Simulation summary

HSE06 + SOC run on beta-GaO(OH), hole-type charge carriers finished: Seebeck coefficient α for a doping density of 1e+18/cm³ at 900 K = 878 μV/K, Seebeck coefficient α for a doping density of 1e+19/cm³ at 900 K = 680 μV/K, Seebeck coefficient α for a doping density of 1e+20/cm³ at 900 K = 482 μV/K, Seebeck coefficient α for a doping density of 1e+21/cm³ at 900 K = 291 μV/K